Computed values

| compound | symmetry | method | remark | net magnetic moment [μB per formula unit] |
|---|---|---|---|---|
| ZnNi6Y12 | Im-3, #204 | r²SCAN | the magnetic order is undecided | 1.81 |
| Ni3MnSc2 | P63/mmc, #194 | r²SCAN | - | 3.5 |
| FeZr2B2 | P4/mbm, #127 | WC | - | 0.27 |
| PbTlO3 | R-3, #148 | r²SCAN | the magnetic order is undecided | 0.28 |
| Li3Zn2FeO6 | C2/m | r²SCAN+U | - | 0.00 |
| Cu3VO6 | Cmc21, #36 | GGA-PBEsol | other calculations of this phase find no net moment | 1.97 |
| ZrSn2O4 | I4/mmm | r²SCAN+rVV10 | - | 0.00 |
| Ta18HgGe11 | C2 | r²SCAN | - | 0.00 |
| Rb4WO5 | I4 | r²SCANh | - | 0.00 |
| Cs2PuF6 | P-3m1 | r²SCAN | - | 4.00 |
| Li2Al2Te3Se | C2 | HSE06+D3 | - | 0.00 |
| Pd3Gd | Pm-3m, #221 | vdW-DF2 | - | 7.09 |
| CsMnCoCl6 | P312 | GGA-PBEsol | another spin order may be lower | 5.00 |
| CeSi2 | Cmcm | r²SCAN | - | 0.00 |
| Nb2CuLaO7Cl | Pbam, #55 | r²SCAN+U | - | 1.00 |
| WAlCaSr2N5 | P1, #1 | r²SCAN | - | 0.00 |
| AlYO3 | Pbcm, #57 | r²SCANh | - | 0.00 |
| Mo2FeGaN | P4/mmm | r²SCAN | - | 1.52 |
| Pd2ScSi2 | I4/mmm, #139 | r²SCAN | - | 0.00 |
| RuO2 | P42/mnm | HSE06+D3 | in its own antiferromagnetic order | 0.00 |
| TiAg2Br6 | R3, #146 | r²SCAN+rVV10 | - | 0.00 |
| Sn15Mg16GeAs16P16 | C2, #5 | HSEsol | - | 0.00 |
| Mn3Fe3P4O16 | P21, #4 | r²SCAN+U | - | 1.00 |
| Heusler GaVMn2 | Fm-3m, #225 | PBE0 | - | 5.05 |
| K2BeC2N4 | I-42d, #122 | r²SCAN | - | 0.00 |
| CaBaTe4 | I422, #97 | r²SCAN+rVV10 | - | 0.00 |
| AlPdHgKS4 | I-4, #82 | HSE06 | - | 0.00 |
| MoCrRbF6 | C2/c, #15 | r²SCAN+U | - | 0.00 |
| In2Ni3 | P63/mmc, #194 | r²SCAN | - | 0.00 |
| CoIrTi4 | P4/mmm, #123 | SOGGA | - | 0.21 |
| HfBi4PbSr10O24 | P-1, #2 | r²SCAN | - | 0.00 |
| InK3SiS4 | P21, #4 | r²SCAN | - | 0.00 |